{"compound": "Ga₃AlAs₃Sb", "space_group": "Pmm2", "method": "GFN1-xTB (tight binding)", "unit cell volume [Å³]": 196.5, "number of formula units Z": 1}
{"compound": "CsRhTe₂", "space_group": "R3̄m", "method": "HSE06", "unit-cell volume (hexagonal axes, Z = 3) [Å³]": 367.8}
{"compound": "AuGaS₂", "space_group": "Ibam", "method": "r²SCANh", "cell volume V [Å³]": 362.6, "number of atoms in the cell": 16}
{"compound": "LaCo₂Ge₂", "space_group": "I4/mmm", "method": "LDA", "unit-cell volume [Å³]": 162.2, "number of formula units Z": 2}